Simulation summary

compound  symmetry  case  method  remark  result
LaPd<sub>2</sub>GeSi  I4mm  -  r2SCAN  -  E<sub>hull</sub> 0.0 meV atom⁻¹; cohesive energy 5.06 eV per atom; Fermi-level density of states 0.50 per eV per atom; Sommerfeld parameter γ from the bare DOS at E<sub>F</sub> 5.90 mJ/(mol K²); crystallographic density D<sub>x</sub> 7.97 g/cm³
In<sub>4</sub>SnSe<sub>8</sub>  R3m  -  r2SCAN+rVV10  -  phonon entropy S<sub>ph</sub>(50 K) 84 J/(mol K); phonon entropy S<sub>ph</sub>(100 K) 213 J/(mol K); phonon entropy S<sub>ph</sub>(200 K) 403 J/(mol K); phonon entropy S<sub>ph</sub>(298 K) 524 J/(mol K); phonon entropy S<sub>ph</sub>(600 K) 746 J/(mol K); phonon entropy S<sub>ph</sub>(1000 K) 911 J/(mol K)
SrRu<sub>2</sub>GeAs  I4mm  +2% (001) biaxial strain  PBEsol+DMFT  -  linear specific heat coefficient γ 6.170 mJ/(mol K²)
Ta3Ge2  P4/mbm  -  r2SCAN  -  E<sub>hull</sub> 77 meV atom⁻¹; cohesive energy 6.65 eV per atom; Fermi-level density of states 0.53 per eV per atom; Sommerfeld parameter γ from the bare DOS at E<sub>F</sub> 6.25 mJ/(mol K²); crystallographic density D<sub>x</sub> 13.87 g/cm³; E<sub>form</sub> (SOC) -0.332 eV per atom
Sr<sub>6</sub>YGa(BO<sub>3</sub>)<sub>6</sub>  R-3  -  harmonic phonons in HSE06 (as a correction to r2SCAN's)  -  HSE06 vibrational entropy S<sub>vib</sub> at 298 K 605 J/(mol K); harmonic vibrational specific heat C<sub>v</sub> at T = 298 K calculated with HSE06 541 J/(mol K); upper edge divided by lower edge of the lowest-frequency gap in the HSE06 phonon spectrum (set to 1 without a gap) 1.05; HSE06 highest zone-center phonon frequency without the non-analytical correction 1341 cm-1; HSE06 most negative phonon frequency (0 if no imaginary modes) 0 cm-1; wavenumber of the lowest-lying q = 0 optical phonon at the HSE06 level (negative for an unstable mode) 83 cm-1
CuScSn<sub>2</sub>Se<sub>5</sub>  Cmc2<sub>1</sub>  -  r2SCAN+rVV10  -  E<sub>hull</sub> 117 meV atom⁻¹; cohesive energy 3.93 eV per atom; Fermi-level density of states 0.51 per eV per atom; Sommerfeld parameter γ from the bare DOS at E<sub>F</sub> 10.80 mJ/(mol K²); crystallographic density D<sub>x</sub> 5.60 g/cm³; E<sub>form</sub> (SOC) -0.725 eV per atom
MnCoCuZn  F-43m  -  r2SCAN  -  E<sub>hull</sub> 73 meV atom⁻¹; cohesive energy 3.41 eV per atom; Fermi-level density of states 0.28 per eV per atom; Sommerfeld parameter γ from the bare DOS at E<sub>F</sub> 2.60 mJ/(mol K²); crystallographic density D<sub>x</sub> 8.19 g/cm³
amorphous Sb30Ge7Se56S7  -  -  r2SCAN+rVV10  a learned potential made the glass  vibrational contribution to the entropy at 300 K 5.14 k_B per atom; zero-point vibrational energy (ZPVE) 24.6 meV atom⁻¹
Ba<sub>8</sub>NiCu<sub>2</sub>  C2/m  -  r2SCAN+rVV10  -  E<sub>hull</sub> 67 meV atom⁻¹; cohesive energy 2.76 eV per atom; Fermi-level density of states 0.73 per eV per atom; Sommerfeld parameter γ from the bare DOS at E<sub>F</sub> 19.0 mJ/(mol K²); crystallographic density D<sub>x</sub> 4.04 g/cm³
Pd4Pt2Cu3  C2/m  -  r2SCAN  -  E<sub>hull</sub> 41 meV atom⁻¹; cohesive energy 4.46 eV per atom; Fermi-level density of states 1.16 per eV per atom; Sommerfeld parameter γ from the bare DOS at E<sub>F</sub> 24.57 mJ/(mol K²); crystallographic density D<sub>x</sub> 13.32 g/cm³; E<sub>form</sub> (SOC) -0.075 eV per atom
MgZnS<sub>2</sub>  Pmc2<sub>1</sub>  -  r2SCAN  -  phonon entropy S<sub>ph</sub>(50 K) 9.6 J/(mol K); phonon entropy S<sub>ph</sub>(100 K) 32.4 J/(mol K); phonon entropy S<sub>ph</sub>(200 K) 76.0 J/(mol K); phonon entropy S<sub>ph</sub>(298 K) 109.6 J/(mol K); phonon entropy S<sub>ph</sub>(600 K) 175.2 J/(mol K); phonon entropy S<sub>ph</sub>(1000 K) 225.2 J/(mol K)
YAg<sub>4</sub>Zn<sub>2</sub>  I4/mmm  -  r2SCAN  -  E<sub>hull</sub> 46 meV atom⁻¹; cohesive energy 2.83 eV per atom; Fermi-level density of states 0.48 per eV per atom; Sommerfeld parameter γ from the bare DOS at E<sub>F</sub> 7.98 mJ/(mol K²); crystallographic density D<sub>x</sub> 8.55 g/cm³
MgRu<sub>2</sub>Ga<sub>2</sub>  P4/mbm  -  r2SCAN  -  E<sub>hull</sub> 57 meV atom⁻¹; cohesive energy 4.26 eV per atom; Fermi-level density of states 0.17 per eV per atom; Sommerfeld parameter γ from the bare DOS at E<sub>F</sub> 2.05 mJ/(mol K²); crystallographic density D<sub>x</sub> 8.10 g/cm³
Ir<sub>6</sub>Be<sub>5</sub>Si  Immm  -  r2SCAN  -  E<sub>hull</sub> 0.0 meV atom⁻¹; cohesive energy 6.21 eV per atom; Fermi-level density of states 0.42 per eV per atom; Sommerfeld parameter γ from the bare DOS at E<sub>F</sub> 11.8 mJ/(mol K²); crystallographic density D<sub>x</sub> 15.24 g/cm³; E<sub>form</sub> (SOC) -0.657 eV per atom
K<sub>3</sub>Ca<sub>2</sub>RuO<sub>6</sub>  C2/m  -  r2SCAN  -  phonon entropy S<sub>ph</sub>(50 K) 14 J/(mol K); phonon entropy S<sub>ph</sub>(100 K) 64 J/(mol K); phonon entropy S<sub>ph</sub>(200 K) 174 J/(mol K); phonon entropy S<sub>ph</sub>(298 K) 266 J/(mol K); phonon entropy S<sub>ph</sub>(600 K) 455 J/(mol K); phonon entropy S<sub>ph</sub>(1000 K) 604 J/(mol K)
Mo<sub>2</sub>Se<sub>3</sub>S  P3m1  -  r2SCAN+rVV10  -  phonon entropy S<sub>ph</sub>(50 K) 10.8 J/(mol K); phonon entropy S<sub>ph</sub>(100 K) 42.6 J/(mol K); phonon entropy S<sub>ph</sub>(200 K) 109.8 J/(mol K); phonon entropy S<sub>ph</sub>(298 K) 160.2 J/(mol K); phonon entropy S<sub>ph</sub>(600 K) 259.2 J/(mol K); phonon entropy S<sub>ph</sub>(1000 K) 334.2 J/(mol K)
SrPd<sub>3</sub>Bi<sub>3</sub>  P6<sub>3</sub>/m  -  r2SCAN+rVV10  -  E<sub>hull</sub> 79 meV atom⁻¹; cohesive energy 3.74 eV per atom; Fermi-level density of states 0.56 per eV per atom; Sommerfeld parameter γ from the bare DOS at E<sub>F</sub> 9.31 mJ/(mol K²); crystallographic density D<sub>x</sub> 9.82 g/cm³; E<sub>form</sub> (SOC) -0.431 eV per atom
HfNbPt<sub>4</sub>  C2/m  -  r2SCAN  -  E<sub>hull</sub> 58 meV atom⁻¹; cohesive energy 6.86 eV per atom; Fermi-level density of states 0.29 per eV per atom; Sommerfeld parameter γ from the bare DOS at E<sub>F</sub> 4.02 mJ/(mol K²); crystallographic density D<sub>x</sub> 17.44 g/cm³; E<sub>form</sub> (SOC) -0.916 eV per atom
RhPd3  I4/mmm  -  PBEsol+DMFT  -  linear specific heat coefficient γ 30.516 mJ/(mol K²)
MgHfGa<sub>2</sub>  P4/mmm  -  r2SCAN  -  E<sub>hull</sub> 44 meV atom⁻¹; cohesive energy 3.80 eV per atom; Fermi-level density of states 0.29 per eV per atom; Sommerfeld parameter γ from the bare DOS at E<sub>F</sub> 2.76 mJ/(mol K²); crystallographic density D<sub>x</sub> 8.13 g/cm³; E<sub>form</sub> (SOC) -0.363 eV per atom
ZrPtBi  I4/mmm  -  r2SCAN+rVV10  -  E<sub>hull</sub> 90 meV atom⁻¹; cohesive energy 5.58 eV per atom; Fermi-level density of states 0.42 per eV per atom; Sommerfeld parameter γ from the bare DOS at E<sub>F</sub> 2.97 mJ/(mol K²); crystallographic density D<sub>x</sub> 11.45 g/cm³; E<sub>form</sub> (SOC) -0.677 eV per atom
HfTi<sub>2</sub>Nb<sub>2</sub>  P2<sub>1</sub>/m  -  r2SCAN  -  E<sub>hull</sub> 87 meV atom⁻¹; cohesive energy 5.64 eV per atom; Fermi-level density of states 0.93 per eV per atom; Sommerfeld parameter γ from the bare DOS at E<sub>F</sub> 10.95 mJ/(mol K²); crystallographic density D<sub>x</sub> 8.23 g/cm³; E<sub>form</sub> (SOC) 0.073 eV per atom
Na2LiAlF6  P21/c  -  r2SCAN  -  phonon entropy S<sub>ph</sub>(50 K) 11 J/(mol K); phonon entropy S<sub>ph</sub>(100 K) 51 J/(mol K); phonon entropy S<sub>ph</sub>(200 K) 141 J/(mol K); phonon entropy S<sub>ph</sub>(298 K) 216 J/(mol K); phonon entropy S<sub>ph</sub>(600 K) 372 J/(mol K); phonon entropy S<sub>ph</sub>(1000 K) 495 J/(mol K)
TlGaO2(OH)2  Cm  -  r2SCAN+rVV10, harmonic, at constant volume  -  harmonic phonon specific heat C<sub>ph</sub> at 298 K using the r2SCAN functional 124.8 J/(mol K)